CuBaAs2 in Cmcm by DFT (r2SCAN) -> cell volume V (Z = 4) 365.6 Å³, volume per atom 22.85 Å³
In2BaPoO6 in R3 by hybrid DFT (HSE06) -> cell volume V (hexagonal axes) 444.6 Å³, number of atoms in the cell 30, volume per atom 14.82 Å³
CdNi4Sb in C2/m by DFT (PBEsol) -> cell volume V (12 atoms) 158.5 Å³
Bi4SiSe7 in P-3m1 by r2SCAN+rVV10 -> cell volume V 330.7 Å³, number of atoms in the cell 12
CaBaF2 in R-3m by hybrid DFT (HSE06) -> cell volume V (hexagonal axes) 319.3 Å³, number of formula units Z 3
TaAs2 in P6422 by DFT (r2SCAN) -> cell volume V 150.7 Å³, number of formula units Z 3
Zn2Gd3Si3 in Cmcm by PBE+U -> cell volume V 650.9 Å³, number of atoms in the cell 32
rock-salt protactinium nitride by DFT (r2SCAN) -> cell volume V (8 atoms) 120.9 Å³
Sn2In2BaAs2 in R-3m by r2SCAN+rVV10 -> cell volume V (hexagonal axes) 657.1 Å³, number of formula units Z 3, volume per atom 31.29 Å³
Ni3MnC3 in Pnma by DFT (PBE) -> cell volume V (Z = 4) 267.4 Å³
PbBi6O12 in P-1 by DFT (r2SCAN) -> cell volume V (Z = 2) 592.4 Å³
1T-titanium diselenide in P-3m1 by DFT (r2SCAN) -> cell volume V (Z = 1) 69.36 Å³
copper germanium sulfide (Cu2GeS3) in P31m by DFT (r2SCAN) -> cell volume V (Z = 2) 221.9 Å³, volume per atom 18.49 Å³
PtTa5 in Cmmm by hybrid DFT (HSE06) -> cell volume V (Z = 2) 208.5 Å³
CuCoYLa in Amm2 by DFT (r2SCAN) -> cell volume V (8 atoms) 180.7 Å³
GaIr2Y2 in C2/c by DFT (r2SCAN) -> cell volume V (20 atoms) 405.2 Å³
AlGaInN3 in P3m1 by SevenNet-0 (machine-learned potential) -> cell volume V (6 atoms) 76.55 Å³, volume per atom 12.76 Å³
Cu2Cr4CN in Pmm2 by PET-OMat-S (machine-learned potential) -> cell volume V (8 atoms) 86.39 Å³
PdIrSi2 in Pmm2 by PET-OMat-S (machine-learned potential) -> cell volume V 169.1 Å³, number of atoms in the cell 12, volume per atom 14.09 Å³
ZnCaSrP2 in Cmc2_1 by DFT (r2SCAN) -> cell volume V 466.2 Å³, number of formula units Z 4
CaH6S4O16 in P-1 by r2SCAN+rVV10 -> cell volume V (Z = 1) 315.6 Å³
tungsten diselenide (WSe2) in P-6m2 by r2SCAN+D3(BJ) -> cell volume V (Z = 1) 67.08 Å³
Ta2WNbC4 in Cmmm by MACE-MPA-0 (machine-learned potential) -> cell volume V (16 atoms) 177.1 Å³, volume per atom 11.07 Å³
Hg7Cd24RhTe32 in P-43m by r2SCAN+rVV10 -> cell volume V (Z = 1) 2201 Å³